First-principles data

At the r²SCAN+U+rVV10 level, potassium magnesium nickel chloride (KMgNiCl6) [C2, monoclinic] shows a volume of the unit cell of 458.1 Å³, a number of formula units Z of 2 and a volume per atom of 25.45 Å³.

At the PBEsol level, intermetallic ScCoCuIn [F-43m, cubic] shows a volume of the unit cell of 241.7 Å³ and a number of formula units Z of 4.

According to HSE12, Ag2CuSbS4 [I-4, tetragonal] has a volume of the unit cell of 364.0 Å³ and a number of formula units Z of 2.

According to LDA, half-Heusler TiFeSb has a volume of the unit cell (Z = 4) of 194.8 Å³.